Within r2SCAN, NaNbS2 (P63/mmc) (at 300 K) is found to have a third-order force as a percentage of the second-order force for classical thermal displacements of 15, a % of heat-carrying phonon scattering from 4ph processes of 7 and a coherences' conductivity κ_C as a percentage of total lattice thermal conductivity of 1.
Within r2SCAN, BaGe2 (Pnma) (calculated at 600 K) is found to have a third-order force as a percentage of the second-order force for classical thermal displacements of 29, a % of heat-carrying phonon scattering from 4ph processes of 16 and a coherences' conductivity κ_C as a percentage of total lattice thermal conductivity of 24.
VO2 (C2/c) (calculated at 600 K) was studied in r2SCAN+U, where its third-order force as a percentage of the second-order force for classical thermal displacements equals 22, its % of heat-carrying phonon scattering from 4ph processes equals 7 and its coherences' conductivity κ_C as a percentage of total lattice thermal conductivity equals 7.
CaNiP4O12 (C2/c) (at 300 K) was studied in r2SCAN+U, where its third-order force as a percentage of the second-order force for classical thermal displacements equals 13.
Mg2SiO4 (Cmc21) (at 300 K) was studied in r2SCAN, where its third-order force as a percentage of the second-order force for classical thermal displacements equals 11, its % of heat-carrying phonon scattering from 4ph processes equals 9 and its coherences' conductivity κ_C as a percentage of total lattice thermal conductivity equals 8.
InScMn2O6 (R3) (calculated at 600 K) was studied in r2SCAN+U, where its third-order force as a percentage of the second-order force for classical thermal displacements equals 22, its % of heat-carrying phonon scattering from 4ph processes equals 7 and its coherences' conductivity κ_C as a percentage of total lattice thermal conductivity equals 13.
MnMgTeO6 (P312) (calculated at 600 K) was studied in r2SCAN+U, where its third-order force as a percentage of the second-order force for classical thermal displacements equals 18, its % of heat-carrying phonon scattering from 4ph processes equals 9 and its coherences' conductivity κ_C as a percentage of total lattice thermal conductivity equals 6.
Within r2SCAN+rVV10, Sr3P2 (Ia-3) (calculated at 300 K) is found to have a third-order force as a percentage of the second-order force for classical thermal displacements of 19, a % of heat-carrying phonon scattering from 4ph processes of 3 and a coherences' conductivity κ_C as a percentage of total lattice thermal conductivity of 9.
Within r2SCAN, B2SeS2 (I41md) (at 600 K) is found to have a third-order force as a percentage of the second-order force for classical thermal displacements of 18, a % of heat-carrying phonon scattering from 4ph processes of 5 and a coherences' conductivity κ_C as a percentage of total lattice thermal conductivity of 3.
Al2SbAs (I-42d) (at 300 K) was studied in r2SCAN+rVV10, where its third-order force as a percentage of the second-order force for classical thermal displacements equals 17, its % of heat-carrying phonon scattering from 4ph processes equals 15 and its coherences' conductivity κ_C as a percentage of total lattice thermal conductivity equals 1.
Within r2SCAN, Cr3Si-type PtMo3 (calculated at 600 K) is found to have a third-order force as a percentage of the second-order force for classical thermal displacements of 20, a % of heat-carrying phonon scattering from 4ph processes of 8 and a coherences' conductivity κ_C as a percentage of total lattice thermal conductivity of 9.
NiKAsO4 (R-3) (calculated at 600 K) was studied in r2SCAN+U, where its third-order force as a percentage of the second-order force for classical thermal displacements equals 24, its % of heat-carrying phonon scattering from 4ph processes equals 15 and its coherences' conductivity κ_C as a percentage of total lattice thermal conductivity equals 14.
CaYAsSe (R3m) (at 300 K) was studied in r2SCAN+rVV10, where its third-order force as a percentage of the second-order force for classical thermal displacements equals 17, its % of heat-carrying phonon scattering from 4ph processes equals 10 and its coherences' conductivity κ_C as a percentage of total lattice thermal conductivity equals 1.
Rb3PS4 (Pnma) (calculated at 300 K) was studied in r2SCAN+rVV10, where its third-order force as a percentage of the second-order force for classical thermal displacements equals 21, its % of heat-carrying phonon scattering from 4ph processes equals 23 and its coherences' conductivity κ_C as a percentage of total lattice thermal conductivity equals 44.
Within r2SCAN, clinoenstatite-type MgGeO3 (calculated at 600 K) is found to have a third-order force as a percentage of the second-order force for classical thermal displacements of 21, a % of heat-carrying phonon scattering from 4ph processes of 7 and a coherences' conductivity κ_C as a percentage of total lattice thermal conductivity of 12.
SrSi2O5 (Cmce) (calculated at 300 K) was studied in r2SCAN, where its third-order force as a percentage of the second-order force for classical thermal displacements equals 11, its % of heat-carrying phonon scattering from 4ph processes equals 6 and its coherences' conductivity κ_C as a percentage of total lattice thermal conductivity equals 8.